Calculated properties

When a film of monoclinic Bi2O3(10-1) on cubic Si(100) is calculated with r²SCAN+rVV10 with HSE06 band edges, the valence offset (film less substrate) is -1.55 eV.
We ran r2SCAN meta-GGA on CuSbSnS4 (Imma) and found that its lattice constant a is 7.512 Å, its lattice constant b is 7.675 Å and its lattice constant c is 10.60 Å.